Calculated properties

r²SCAN gives Li₃Pd₂Pt [P-3m1, trigonal] a net moment of 0.00 μB/formula unit.
r2SCAN+rVV10 gives marcasite-type ruthenium diantimonide [Pnnm, orthorhombic] a net moment of 0.00 μB/formula unit.